First-principles data

At the PBE level, ScTaAl3C4 (P-6m2) shows a bulk modulus of 190 GPa. At the r2SCAN+rVV10 level, Cs2TaTlPo4 (I-42m) shows a bulk modulus of 15 GPa. At the PET-OMAD-S (machine-learned potential) level, YSc2N3 (P2_1/m) shows a bulk modulus of 186 GPa. According to r2SCAN, GdAuSn (Pnma) has a bulk modulus of 90 GPa.